{"compound": "Ag1 Au1 Ba2 In1", "space_group": "Pmmm, No. 47", "system": "superlattice with a 1 + 1 repeat", "method": "DFT-PBEsol", "ΔHf [eV per atom]": -0.49}
{"compound": "Au3 Ba2 Pd1 Sn4", "space_group": "P-4m2, No. 115", "method": "DFT-r2SCAN", "ΔHf [eV per atom]": -0.67}
{"compound": "Mo1 O6 Sr2 U1", "space_group": "P21/c, No. 14", "method": "r2SCAN+U", "ΔHf [eV per atom]": -3.13}
{"compound": "Cr1 Cu1 Pt2", "space_group": "Pmmm, No. 47", "method": "DFT-r2SCAN", "ΔHf [eV per atom]": -0.34}
{"compound": "Ce1 Li3 Te6 Y2", "space_group": "C2/m, No. 12", "method": "r2SCAN+rVV10", "ΔHf [eV per atom]": -1.52}
{"compound": "Ag2In", "space_group": "C2/c", "method": "DFT-r2SCAN", "ΔHf [eV per atom]": -0.04}
{"compound": "CsNa3P4O12·4H2O", "space_group": "Imm2, No. 44", "method": "DFT-r2SCAN", "ΔHf [eV per atom]": -1.90}
{"compound": "Pt2Ir3Al5", "space_group": "P4/mmm", "method": "DFT-PBEsol", "ΔHf [eV per atom]": -0.94}
{"compound": "Br3 Cl3 Li5 Na1", "space_group": "P1, No. 1", "method": "PET-OMAD-S (machine-learned potential)", "ΔHf [eV per atom]": -1.72}
{"compound": "Al4 In1 Sc5", "space_group": "P4/mmm, No. 123", "method": "DFT-r2SCAN", "ΔHf [eV per atom]": -0.47}
{"compound": "Cs1 Ge1 S2 Se1", "space_group": "P1, No. 1", "method": "DFT-r2SCAN", "ΔHf [eV per atom]": -0.78}
{"compound": "Cl2 O1 Pd1 Pt1", "space_group": "C2/c, No. 15", "method": "revTPSS", "remark": "doubtful: it includes the strain energy of another functional's geometry", "ΔHf [eV per atom]": -0.26}
{"compound": "ZrV2Ni4As4", "space_group": "Pm", "method": "DFT-r2SCAN", "ΔHf [eV per atom]": -0.60}
{"compound": "Ga1 O8 P2 Sr1", "space_group": "C2/m, No. 12", "method": "DFT (LDA)", "remark": "doubtful: it includes the strain energy of another functional's geometry", "ΔHf [eV per atom]": -2.59}
{"compound": "Ag2 S1 Se1 Tl2", "space_group": "I-4m2, No. 119", "method": "MACE-MPA-0 (machine-learned potential)", "ΔHf [eV per atom]": -0.23}
{"compound": "Ba2 Bi1 Cu3 O6", "space_group": "P4/mmm, No. 123", "method": "DFT-r2SCAN", "ΔHf [eV per atom]": -1.56}